First-principles data

1. Tl3Mn2CrSe6 (C2/m): r²SCAN Mn local moment 4.07 μB, Cr local moment 3.03 μB